First-principles data

r2SCAN with HSE06's shift run on amorphous Ge39As24Se37 (remark: a learned potential made the glass) finished: refractive index at 1550 nm = 3.919
r2SCAN with HSE06's shift run on amorphous As5Se95 (remark: a learned potential made the glass) finished: refractive index at 1550 nm = 2.645
r2SCAN with HSE06's shift run on non-crystalline germanium-antimony-selenium-sulfur (27 at.% Ge, 25 at.% Sb, 24 at.% Se and 24 at.% S) (remark: a learned potential made the glass) finished: refractive index at 1550 nm = 3.416
r2SCAN with HSE06's shift run on non-crystalline germanium-tellurium-sulfur (24 at.% Ge, 48 at.% Te and 28 at.% S) (remark: a learned potential made the glass) finished: refractive index at 1550 nm = 3.156
r2SCAN with HSE06's shift run on non-crystalline tin-germanium-selenium (10 at.% Sn, 16 at.% Ge and 74 at.% Se) (remark: a learned potential made the glass) finished: refractive index at 1550 nm = 2.535
r2SCAN with HSE06's shift run on non-crystalline germanium-tellurium-selenium (26 at.% Ge, 31 at.% Te and 43 at.% Se) (remark: a learned potential made the glass) finished: refractive index at 1550 nm = 2.948
r2SCAN with HSE06's shift run on amorphous Ge8Te66Se26 (remark: a learned potential made the glass) finished: refractive index at 1550 nm = 4.273
r2SCAN with HSE06's shift run on non-crystalline gallium-germanium-tellurium-selenium (15 at.% Ga, 41 at.% Ge, 22 at.% Te and 22 at.% Se) (remark: a learned potential made the glass) finished: refractive index at 1550 nm = 4.052
r2SCAN with HSE06's shift run on non-crystalline indium-germanium-tellurium-selenium (8 at.% In, 26 at.% Ge, 35 at.% Te and 31 at.% Se) (remark: a learned potential made the glass) finished: refractive index at 1550 nm = 3.576
r2SCAN with HSE06's shift run on non-crystalline indium-germanium-antimony-tellurium (6 at.% In, 6 at.% Ge, 23 at.% Sb and 65 at.% Te) (remark: a learned potential made the glass) finished: refractive index at 1550 nm = 4.800
r2SCAN with HSE06's shift run on non-crystalline germanium-antimony-tellurium (37 at.% Ge, 22 at.% Sb and 41 at.% Te) (remark: a learned potential made the glass) finished: refractive index at 1550 nm = 5.180
r2SCAN with HSE06's shift run on amorphous Sb9Ge8Te83 (remark: a learned potential made the glass) finished: refractive index at 1550 nm = 5.027